First-principles data

When hexagonal SrMgGa₄ (P6̄m2, No. 187) is calculated with PET-OMAD-S (machine-learned potential) (remark: without LO-TO splitting), the top zone-centre optical mode is 200 cm⁻¹.
We ran r2SCAN + SOC on hole carriers in zircon (ZrSiO₄) and found that its thermopower at 900 K for a doping level of 1e+18 cm⁻³ is 823 μV/K, its thermopower at 900 K for a doping level of 1e+19 cm⁻³ is 625 μV/K, its thermopower at 900 K for a doping level of 1e+20 cm⁻³ is 428 μV/K and its thermopower at 900 K for a doping level of 1e+21 cm⁻³ is 243 μV/K.
We ran WC on Pt4Si3Ge (Pm) and found that its calculated band gap is 0.0 eV.
We ran PBEsol on hexagonal ZrMoGeC (P6̄m2, No. 187) and found that its mass per unit volume is 7.84 g/cm^3, its energy above the convex hull of competing phases is 22 meV atom⁻¹ and its Fermi-level density of states is 0.34 per eV per atom.
We ran r2SCAN on cubic Rh₃Sb (Pm3̄m, No. 221) and found that its ωp is 3.58 eV, its RMS Fermi velocity is 4.47 ×10⁵ m/s and its ρ0λ product is 17.4 ×10⁻¹⁶ Ω m².
When monoclinic Cs₂Y₂NpSe₆ (C2/m, No. 12) is calculated with HSE06, the calculated lowest direct bandgap is 2.58 eV.
We ran r2SCAN on monoclinic Co₆NiPt (C2/m, No. 12) and found that its DOS at EF with SOC is 0.76 per eV per atom and its cohesive energy including spin-orbit coupling is 4.71 eV/atom.
We ran r2SCAN on MgRuB (Fddd) and found that its real permittivity ε′ at 633 nm is 5.0 and its imaginary part of the dielectric constant at a wavelength of 633 nm is 21.